With r2SCAN+rVV10, we obtain for glycine silver nitrate (space group No. 14) an E(VB) − E(VB−1) of 0.00 eV.
Calculations on K3TcO2(CN)4 (space group P-1) with DFT (r2SCAN) yield an E(VB) − E(VB−1) of 0.81 eV.
Calculations on BaIn2Te4 (space group No. 87) with r2SCAN+rVV10 yield an E(VB) − E(VB−1) of 0.04 eV.
Calculations on Na4Sn3S8 (space group C2/c) with DFT (r2SCAN) yield an E(VB) − E(VB−1) of 0.00 eV.
With DFT (r2SCAN), we obtain for CsAlCr2O8 (space group No. 12) an E(VB) − E(VB−1) of 0.23 eV.
Calculations on K4MgU3O12 (space group No. 229) with DFT (r2SCAN) yield an E(VB) − E(VB−1) of 0.00 eV.
Calculations on C16H9N3O2 (space group Cc) with r2SCAN+rVV10 yield an E(VB) − E(VB−1) of 0.00 eV.
Calculations on ZrNb6Cl18 (space group No. 148) with r2SCAN+rVV10 yield an E(VB) − E(VB−1) of 1.11 eV.
Calculations on K3DyBi2Se6 (space group No. 12) with r2SCAN+rVV10 yield an E(VB) − E(VB−1) of 0.20 eV.
With DFT (r2SCAN), we obtain for Ba3Al2ThO8 (space group No. 164) an E(VB) − E(VB−1) of 0.00 eV.
With r2SCAN+rVV10, we obtain for CsI4 (space group P21/c) an E(VB) − E(VB−1) of 0.00 eV.
With DFT (r2SCAN), we obtain for Rb2KYF6 (space group No. 225) an E(VB) − E(VB−1) of 0.00 eV.
With r2SCAN+rVV10, we obtain for C6H9BrN4O (space group No. 2) an E(VB) − E(VB−1) of 0.39 eV.
Calculations on Cs2CdZnF6 (space group No. 225) with DFT (r2SCAN) yield an E(VB) − E(VB−1) of 0.00 eV.
Calculations on NaBaY(BO3)2 (space group R-3) with DFT (r2SCAN) yield an E(VB) − E(VB−1) of 0.02 eV.
Calculations on C10H8O4 (space group No. 2) with r2SCAN+rVV10 yield an E(VB) − E(VB−1) of 0.00 eV.
With r2SCAN+rVV10, we obtain for C5H5ClN2 (space group No. 14) an E(VB) − E(VB−1) of 0.05 eV.
With r2SCAN+rVV10, we obtain for Fr2PdS2 (space group No. 71) an E(VB) − E(VB−1) of 0.58 eV.
Calculations on Ca3Si2P4 (space group P21/c) with DFT (r2SCAN) yield an E(VB) − E(VB−1) of 0.18 eV.
Calculations on chalcopyrite LiInSe2 (space group I-42d) with r2SCAN+rVV10 yield an E(VB) − E(VB−1) of 0.01 eV.
Calculations on Rb4BiF (space group No. 63) with r2SCAN+rVV10 yield an E(VB) − E(VB−1) of 0.13 eV.
Calculations on n = 2 Ruddlesden–Popper phase SrPr2Al2O7 with DFT (r2SCAN) yield an E(VB) − E(VB−1) of 0.00 eV.
Calculations on HgGa4P4Se (space group No. 160) with DFT (r2SCAN) yield an E(VB) − E(VB−1) of 0.00 eV.
With DFT (r2SCAN), we obtain for BiAlO3 (space group No. 160) an E(VB) − E(VB−1) of 0.27 eV.
Calculations on LaBN2 (space group No. 2) with DFT (r2SCAN) yield an E(VB) − E(VB−1) of 0.13 eV.
Calculations on C14H10O6U (space group No. 12) with r2SCAN+rVV10 yield an E(VB) − E(VB−1) of 0.09 eV.
Calculations on Sr3In2(SeO3)6 (space group No. 167) with DFT (r2SCAN) yield an E(VB) − E(VB−1) of 0.00 eV.
Calculations on Li4Y3BiS8 (space group No. 166) with DFT (r2SCAN) yield an E(VB) − E(VB−1) of 0.68 eV.